Computed values

K2NiAs2 (space group Cmcm) by GW (G0W0@r2SCAN) → QP weight at the VBM 0.62, QP renormalization factor Z_CBM 0.75
Bi2IrO6 (space group Pc) by GW (G0W0@HSE06) → QP weight at the VBM 0.73, QP renormalization factor Z_CBM 0.73